Calculations on rhombohedral Ca4 Hg1 Sn2 [R-3m, rhombohedral] with r2SCAN yield a calculated band gap of 0.00 eV.
Calculations on tetragonal Au1 C4 Cs2 Cu1 [P4/mmm, tetragonal] with r2SCAN yield a calculated band gap of 1.91 eV.